Simulation summary

r²SCAN+U+rVV10 run on NiBrF2 in R-3m finished: energy above the convex hull = 218 meV atom⁻¹, electronic DOS g(EF) = 0.28 per eV per atom, bare Sommerfeld coefficient = 2.60 mJ/(mol K²), density ρ = 4.24 g/cc
r2SCAN run on AgIn co-doped with Cu (2 of 10 Ag sites) and Ga (4 of 10 In sites) (remark: it fails the test of stability) finished: ΔV/V on formation from the elements = -5.40 %, formation enthalpy = 0.0295 eV/atom, formation energy relative to competing phases = 0.089 eV/atom
r2SCAN run on CuAlTeS in I212121 finished: vibrational contribution to the entropy at 50 K = 17.2 J/(mol K), vibrational contribution to the entropy at 100 K = 47.2 J/(mol K), vibrational contribution to the entropy at 200 K = 96.0 J/(mol K), vibrational contribution to the entropy at 298 K = 130.8 J/(mol K), vibrational contribution to the entropy at 600 K = 196.8 J/(mol K), vibrational contribution to the entropy at 1000 K = 247.2 J/(mol K)
r2SCAN run on Sr2Cu2ZnO2S2 in I4/mmm finished: vibrational contribution to the entropy at 50 K = 35.1 J/(mol K), vibrational contribution to the entropy at 100 K = 103.5 J/(mol K), vibrational contribution to the entropy at 200 K = 214.2 J/(mol K), vibrational contribution to the entropy at 298 K = 292.5 J/(mol K), vibrational contribution to the entropy at 600 K = 441.0 J/(mol K), vibrational contribution to the entropy at 1000 K = 554.4 J/(mol K)
r2SCAN run on P6Pd5Sr4Zn in Immm, orthorhombic finished: energy above the convex hull = 45 meV atom⁻¹, cohesive energy per atom = 4.04 eV per atom, electronic DOS g(EF) = 0.27 per eV per atom, bare Sommerfeld coefficient = 10.1 mJ/(mol K²), density ρ = 6.13 g/cc
r2SCAN run on Cu4MgZr in F-43m, cubic finished: energy above the convex hull = 7 meV atom⁻¹, cohesive energy per atom = 3.99 eV per atom, electronic DOS g(EF) = 0.34 per eV per atom, bare Sommerfeld coefficient = 4.86 mJ/(mol K²), density ρ = 7.15 g/cc
PET-OMat, harmonic, on a structure that the potential relaxed and DFT didn't run on BaMnSbSe4 in Pnnm, orthorhombic finished: edge ratio ν_high/ν_low of the lowest-lying vibrational band gap predicted by an ML potential (1 for a gapless spectrum) = 1.19, ZPE (MLIP) = 20.9 meV atom⁻¹, vibrational contribution to the entropy at T = 298 K (ML potential) = 317.1 J/(mol K)
PBEsol+DMFT run on Co8Ga4Nb3Ta in Pm-3m, cubic finished: Sommerfeld parameter γ = 99.31 mJ/(mol K²)
r2SCAN run on B3Co10W in Fm-3m, cubic finished: energy above the convex hull = 57 meV atom⁻¹, cohesive energy per atom = 5.38 eV per atom, electronic DOS g(EF) = 0.53 per eV per atom, bare Sommerfeld coefficient = 17.5 mJ/(mol K²), density ρ = 9.62 g/cc, spin-orbit-corrected formation energy per atom = -0.102 eV per atom
PBEsol+DMFT run on MnFe3Co in Imm2 finished: Sommerfeld parameter γ = 38.195 mJ/(mol K²)
r2SCAN run on CuLa3O6 in P2/m, monoclinic finished: molar heat capacity at constant volume at 50 K = 38 J/(mol K), molar heat capacity at constant volume at 100 K = 97 J/(mol K), molar heat capacity at constant volume at 200 K = 172 J/(mol K), molar heat capacity at constant volume at 298 K = 206 J/(mol K), molar heat capacity at constant volume at 600 K = 237 J/(mol K), molar heat capacity at constant volume at 1000 K = 245 J/(mol K)
r2SCAN run on Na4B2O5 in C2/c finished: molar heat capacity at constant volume at 50 K = 30 J/(mol K), molar heat capacity at constant volume at 100 K = 94 J/(mol K), molar heat capacity at constant volume at 200 K = 160 J/(mol K), molar heat capacity at constant volume at 298 K = 192 J/(mol K), molar heat capacity at constant volume at 600 K = 240 J/(mol K), molar heat capacity at constant volume at 1000 K = 260 J/(mol K)
r2SCAN run on BaCa in Pm-3m finished: mean linear expansion coefficient α at room temperature = 15.97 ×10⁻⁶ K⁻¹, macroscopic Grüneisen parameter at room temperature = 0.695, isobaric heat capacity Cp at room temperature = 52.06 J/(mol K), S(298.15 K) = 111.20 J/(mol K)
r2SCAN run on AuTaZn2 in P4/mmm, tetragonal finished: energy above the convex hull = 74 meV atom⁻¹, cohesive energy per atom = 3.70 eV per atom, electronic DOS g(EF) = 0.28 per eV per atom, bare Sommerfeld coefficient = 2.64 mJ/(mol K²), density ρ = 13.46 g/cc, spin-orbit-corrected formation energy per atom = -0.121 eV per atom
r2SCAN run on IrMgNiTi in F-43m, cubic finished: energy above the convex hull = 36 meV atom⁻¹, cohesive energy per atom = 5.12 eV per atom, electronic DOS g(EF) = 0.63 per eV per atom, bare Sommerfeld coefficient = 5.92 mJ/(mol K²), density ρ = 9.52 g/cc, spin-orbit-corrected formation energy per atom = -0.565 eV per atom
r²SCAN+rVV10 run on non-crystalline 69.3TiO2–19.6Ta2O5–11.1Al2O3 (mol%) (remark: a learned potential made the glass) finished: S_vib(300 K) = 2.09 k_B per atom, energy of zero-point motion = 76.5 meV atom⁻¹
PBEsol+DMFT run on CoLaNiP2 in I-4m2, tetragonal, (001) in-plane biaxial strain of +1% finished: Sommerfeld parameter γ = 20.715 mJ/(mol K²)
r2SCAN run on InLi2 in Cmcm, orthorhombic finished: energy above the convex hull = 0.0 meV atom⁻¹, cohesive energy per atom = 2.21 eV per atom, electronic DOS g(EF) = 0.25 per eV per atom, bare Sommerfeld coefficient = 1.74 mJ/(mol K²), density ρ = 3.83 g/cc
r²SCAN, quasi-harmonic to first order, at constant pressure, with the electrons' part, if any run on CoFe4Ga2 in R-3m, rhombohedral finished: constant-pressure heat capacity Cp at room temperature computed with the r2SCAN functional = 169.4 J/(mol K)
r²SCAN+rVV10 run on amorphous In55Zn35Al10 oxide (remark: a learned potential made the glass) finished: S_vib(300 K) = 2.67 k_B per atom, energy of zero-point motion = 62.0 meV atom⁻¹
r²SCAN+rVV10 run on non-crystalline Ge31S36Te33 (remark: a learned potential made the glass) finished: S_vib(300 K) = 4.59 k_B per atom, energy of zero-point motion = 32.0 meV atom⁻¹
PBEsol+DMFT run on NiAgIn in F-43m finished: Sommerfeld parameter γ = 4.563 mJ/(mol K²)
r2SCAN run on Y2MgCu in Cmcm finished: energy above the convex hull = 80 meV atom⁻¹, cohesive energy per atom = 3.56 eV per atom, electronic DOS g(EF) = 0.82 per eV per atom, bare Sommerfeld coefficient = 7.72 mJ/(mol K²), density ρ = 4.49 g/cc
r²SCAN, harmonic run on FeB-type hafnium monosilicide (HfSi) finished: DFT (r2SCAN) vibrational entropy at T = 298 K = 53.8 J/(mol K), frequency of the top phonon branch at Γ at the r2SCAN level, ignoring LO-TO splitting = 409 cm^-1, r²SCAN minimum phonon frequency (negative if imaginary, otherwise set to 0) = 0 cm^-1, lowest optical phonon frequency ω_opt(Γ) in r2SCAN (< 0 if imaginary) = 111 cm^-1, mean vibrational frequency from the r²SCAN functional = 236 cm^-1, DFT-r2SCAN zero point energy = 44.0 meV atom⁻¹